PbCd₃Te₄ in Cm
functional: vdW-DF3-opt2
volume of the unit cell: 564.7 Å³
number of formula units Z: 2
volume per atom: 35.29 Å³

Zn5S4Te in I-4m2
functional: GGA-PBEsol
volume of the unit cell (20 atoms): 416.2 Å³
volume per atom: 20.81 Å³